According to CHGNet 0.3.0 (machine-learned potential), rhombohedral Co1 Cr1 F6 [R-3] has a mean atomic volume of 13 Å3/atom.
According to r2SCAN meta-GGA, monoclinic Fe11 Si1 Y1 [C2/m] (remark: metallic, and in good metals electrons carry most of the heat) has a bulk modulus divided by modulus of rigidity of 1.94, a longitudinal sound velocity of 5.61 km/s, a transverse elastic wave velocity vt of 3.10 km/s, an average speed of sound of 3.46 km/s, a characteristic Debye temperature Θ of 436 K and a minimum lattice thermal conductivity κ_min of 1.2 W/m·K.
According to r2SCAN meta-GGA, rhombohedral Al1 La4 Zn2 [R-3m] has a Vzz at the Zn nucleus of -0.97 ×10²¹ V/m², an EFG asymmetry parameter η at the Zn site of 0.00, a Zn quadrupolar coupling constant CQ (absolute value) of 2.86 MHz, a highest NQR transition frequency for Zn of 0.858 MHz, a Vzz at the Al nucleus of -0.74 ×10²¹ V/m² and an EFG asymmetry parameter η at the Al site of 0.00.
According to r2SCAN meta-GGA, tetragonal Au1 Ca2 Fe1 N1 [P4/mmm] has a Ca 3d PDOS at EF (states/eV/Ca atom) of 0.83, a Fe 3d PDOS at EF (states/eV/Fe atom) of 0.87, an Au 5d PDOS at EF (states/eV/Au atom) of 0.038 and a N 2p PDOS at EF (states/eV/N atom) of 0.12.